DFT results

* CaMg2AsP in P3m1: r²SCAN shifted to the HSE06 gap calculated E_onset − Eg 0.84 eV, optical absorption edge at 10 μm⁻¹ (direct transitions only) 3.04 eV, α_direct at λ = 589 nm 0.00 per μm, ideal solar cell efficiency for a 0.5 μm thick absorber with direct absorption only 4.3 %
* monoclinic Bi3InSe6 in P21/m: r²SCAN shifted to the HSE06 gap with spin–orbit coupling calculated E_onset − Eg 0.30 eV, optical absorption edge at 10 μm⁻¹ (direct transitions only) 1.69 eV, α_direct at λ = 589 nm 26 per μm, ideal solar cell efficiency for a 0.5 μm thick absorber with direct absorption only 22.5 %
* Rb3Sc3HfSe8 in R-3m: r²SCAN+rVV10 shifted to the HSE06 gap calculated E_onset − Eg 0.79 eV, optical absorption edge at 10 μm⁻¹ (direct transitions only) 2.85 eV, α_direct at λ = 589 nm 0.076 per μm, ideal solar cell efficiency for a 0.5 μm thick absorber with direct absorption only 10.9 %
* monoclinic Ba2MgGa2As4 in C2/m: r²SCAN+rVV10 shifted to the HSE06 gap calculated E_onset − Eg 0.56 eV, optical absorption edge at 10 μm⁻¹ (direct transitions only) 1.98 eV, α_direct at λ = 589 nm 14 per μm, ideal solar cell efficiency for a 0.5 μm thick absorber with direct absorption only 8.4 %
* Sr2FeO4 in P21/c: r²SCAN+U shifted to the HSE06 gap calculated E_onset − Eg 0.03 eV, optical absorption edge at 10 μm⁻¹ (direct transitions only) 2.58 eV, α_direct at λ = 589 nm 0.00 per μm, ideal solar cell efficiency for a 0.5 μm thick absorber with direct absorption only 11.7 %
* monoclinic CsGaUS4 in P21/m: r²SCAN+rVV10 shifted to the HSE06 gap calculated E_onset − Eg 0.01 eV, optical absorption edge at 10 μm⁻¹ (direct transitions only) 3.45 eV, α_direct at λ = 589 nm 0.00 per μm, ideal solar cell efficiency for a 0.5 μm thick absorber with direct absorption only 14.0 %
* monoclinic Rb2RhF8 in C2/m: r²SCAN shifted to the HSE06 gap calculated E_onset − Eg 0.23 eV, optical absorption edge at 10 μm⁻¹ (direct transitions only) 4.35 eV, α_direct at λ = 589 nm 0.00 per μm
* rhombohedral LiTlSn2Br6 in R3: r²SCAN+rVV10 shifted to the HSE06 gap calculated E_onset − Eg 0.12 eV, optical absorption edge at 10 μm⁻¹ (direct transitions only) 3.16 eV, α_direct at λ = 589 nm 0.00 per μm, ideal solar cell efficiency for a 0.5 μm thick absorber with direct absorption only 12.8 %
* Ba2YAlTe5 in Cmc21: r²SCAN+rVV10 shifted to the HSE06 gap calculated E_onset − Eg 0.26 eV, optical absorption edge at 10 μm⁻¹ (direct transitions only) 3.16 eV, α_direct at λ = 589 nm 1.5 per μm, ideal solar cell efficiency for a 0.5 μm thick absorber with direct absorption only 19.6 %
* Na4Sr2SiP4 in Cc: r²SCAN shifted to the HSE06 gap calculated E_onset − Eg 0.21 eV, optical absorption edge at 10 μm⁻¹ (direct transitions only) 2.84 eV, α_direct at λ = 589 nm 3.2 per μm, ideal solar cell efficiency for a 0.5 μm thick absorber with direct absorption only 24.0 %
* orthorhombic SrCuCmSe3 in Cmcm: r²SCAN+rVV10 shifted to the HSE06 gap calculated E_onset − Eg 0.67 eV, optical absorption edge at 10 μm⁻¹ (direct transitions only) 3.01 eV, α_direct at λ = 589 nm 0.00 per μm, ideal solar cell efficiency for a 0.5 μm thick absorber with direct absorption only 8.7 %
* GaAlSe3 in Cc: r²SCAN+rVV10 shifted to the HSE06 gap calculated E_onset − Eg 0.16 eV, optical absorption edge at 10 μm⁻¹ (direct transitions only) 3.28 eV, α_direct at λ = 589 nm 0.00 per μm, ideal solar cell efficiency for a 0.5 μm thick absorber with direct absorption only 9.6 %
* tetragonal LiZn2GaSe4 in I-42m: r²SCAN shifted to the HSE06 gap calculated E_onset − Eg 0.07 eV, optical absorption edge at 10 μm⁻¹ (direct transitions only) 3.71 eV, α_direct at λ = 589 nm 0.00 per μm, ideal solar cell efficiency for a 0.5 μm thick absorber with direct absorption only 6.8 %
* rhombohedral Rb2NaNp3O12 in R-3m: r²SCAN shifted to the HSE06 gap with spin–orbit coupling calculated E_onset − Eg 0.21 eV, optical absorption edge at 10 μm⁻¹ (direct transitions only) 2.98 eV, α_direct at λ = 589 nm 0.00 per μm, ideal solar cell efficiency for a 0.5 μm thick absorber with direct absorption only 11.7 %
* rhombohedral Al3RhS6 in R-3: r²SCAN shifted to the HSE06 gap calculated E_onset − Eg 0.26 eV, optical absorption edge at 10 μm⁻¹ (direct transitions only) 2.50 eV, α_direct at λ = 589 nm 0.00 per μm, ideal solar cell efficiency for a 0.5 μm thick absorber with direct absorption only 15.8 %
* triclinic RbAg2VBr6 in P1: r²SCAN+U+rVV10 shifted to the HSE06 gap calculated E_onset − Eg 0.14 eV, optical absorption edge at 10 μm⁻¹ (direct transitions only) 3.30 eV, α_direct at λ = 589 nm 4.4 per μm, ideal solar cell efficiency for a 0.5 μm thick absorber with direct absorption only 23.4 %